Calculations on tetragonal perovskite PbTiO₃ (at 5 GPa) with PBEsol yield a theoretical smallest direct gap of 1.800 eV. With r2SCAN, we obtain for NaHgPb (P6̄m2) a formation energy of -0.20 eV per atom.